Calculated properties

r²SCAN run on Nb4V2Si5 (Ibam) finished: magnetic moment per formula unit = 0.00 μB
r²SCAN+U run on trigonal MnTi2GeO6 (#162) finished: magnetic moment = 5.0 μB/formula unit
GGA-PBE run on trigonal Eu2PF2 (#164) finished: total magnetic moment = 13.0 μB per formula unit
optB88-vdW run on rhombohedral InTiGePSe6 (#146) finished: net magnetic moment = 0.00 μB/formula unit